Calculated properties

r2SCAN meta-GGA predicts that the strontium 3d core state in SrTa4O11 [P6_322] (reference: strontium, in space group 225) has an electron binding energy with the valence band edge Ev taken as zero of 130.40 eV, a XPS chemical shift of -3.80 eV, an initial-state contribution to the core-level shift of -5.53 eV and a BE shift due to core-hole screening of 1.73 eV.
HSE06 hybrid DFT gives the oxygen 1s core state in ordered Hf0.5Zr0.5O2 [Cmmm] an electron binding energy with the valence band edge Ev taken as zero of 526.64 eV.
r2SCAN meta-GGA gives the Ta 4f core level of BiTa7O19 [P-6c2] (reference: tantalum, in space group 229) an electron binding energy with the valence band edge Ev taken as zero of 23.65 eV, a XPS chemical shift of 2.05 eV, an initial-state contribution to the core-level shift of 0.40 eV and a BE shift due to core-hole screening of 1.65 eV.
HSE06 hybrid DFT gives the B 1s core level of CuBS2 [I-42d] an electron binding energy with the valence band edge Ev taken as zero of 189.66 eV.